rigid-ion Morse (force field) run on strontium orthostannate [P42/ncm], +3.6% biaxial strain in the (001) plane (remark: doubtful) finished: strain energy per atom = 21.28 meV per atom, half-trace of the in-plane stress tensor (compression negative) = 5.754 GPa
r2SCAN meta-GGA run on L12 ZrRh3 [Pm-3m], +2.4% biaxial strain in the (111) plane finished: lowest zone-center optical phonon frequency (negative if imaginary) = 130.9 cm^-1
r2SCAN meta-GGA run on As2 Ba1 P1 [C2/m], (22-1) slab finished: γ_surf = 0.52 J/m2
r2SCAN meta-GGA run on In0.12Ge0.23Se0.65 glass (remark: a learned potential made the glass) finished: static dielectric constant = 10.265
r2SCAN meta-GGA run on B2 Sc2 Zn1 [Cmmm] finished: E_form = -0.61 eV atom⁻¹
DFT (PBEsol) run on Ga1 In1 N2 [R3m] finished: lowest zone-center optical phonon frequency (negative if imaginary) = 62.68 cm^-1
HSE06 hybrid DFT run on BaZr(PO4)2 [P-3m1], O vacancy (remark: further charges may be stable; The perfect crystal gains by a distortion that a defect or a carrier set off in another calculation, so it is probably unstable at 0 K, and these numbers are for the undistorted form) finished: double donor level (2+/+) above Ev = 2.30 eV, double donor level (2+/+) below Ec = 3.38 eV, donor level (+/0) above Ev = 2.75 eV, donor ionization energy (+/0) = 2.92 eV
r2SCAN meta-GGA run on La1 Mg2 Pd2 [I4/mmm] finished: minimum Mg–Pd interatomic distance = 2.71 angstrom, minimum La–Pd interatomic distance = 3.25 angstrom